First-principles data

| Crystal | Space group | Theory | Remark | Magnetic moment [μB per formula unit] |
|---|---|---|---|---|
| Nb7B2 | Pmma | r²SCAN | - | 0.00 |
| Li2HfN2 | P-3m1 | r²SCAN | - | 0.00 |
| Ti3VS8 | P2/m | DFT-LDA | - | 0.16 |
| BaVMnP2 | I-4m2 | MGGAC | doubtful; another spin order may be lower | 1.97 |
| In5As3Se3 | Cm | HSE | - | 0.00 |
| CeB6 (cerium hexaboride) | Pm-3m | PBE+D3 | in its own antiferromagnetic order | 0.00 |
| Sr3Zr4Sn(AsO4)8 | Cm | r2SCANh | - | 0.00 |
| RbCoZn3F9 | P1 | r²SCAN | another spin order may be lower | 3.00 |
| LiZr2N3 | C2/m | r²SCAN | - | 0.00 |
| RbNaSeO3 | P63mc | r2SCAN+rVV10 | - | 0.00 |
| Ca2Pt3Zn | R-3m | r²SCAN | - | 0.00 |
| CrSiTeO7 | P21 | r2SCAN+rVV10 | the magnetic order is undecided | 2.0 |
| KGeVCl6 | P312 | r2SCAN+rVV10 | another spin order may be lower | 2.00 |
| LaMoSbO6 | Pnna | r²SCAN | - | 0.00 |
| Cs2K2ZnSb2 | R-3m | r2SCAN+rVV10 | - | 0.00 |
| CrMoO6 | P4/mmm | GGA-PBEsol | - | 0.34 |
| Mg2MnSe3 | Imm2 | DFT-LDA | other calculations of this phase find no net moment | 5.00 |
| Al2AmS4 | Cccm | r²SCAN | - | 7.0 |
| ZrCl3 (zirconium trichloride) | P63/mcm | DFT-LDA | - | 0.00 |
| CdZn2MnN16H32Cl8 | P2/m | r2SCAN+rVV10 | the magnetic order is undecided | 5.00 |
| ZnMn4O5 | R3m | r2SCAN+U | - | 0.00 |
| Nb2MnFe3 | P63/mmc | r²SCAN | - | 2.13 |
| CaLaAu2Ge2 | P-6m2 | r²SCAN | - | 0.00 |
| Li5ReN4 | Pmmn | r²SCAN | - | 0.00 |